First-principles data

With mBEEF, we obtain for hcp elemental silver a cell volume of 34.98 Å³ and a number of atoms in the cell of 2.
Calculations on Zn2HgTe3 [I212121] with OFR2 yield a cell volume of 648.9 Å³ and a number of formula units Z of 4.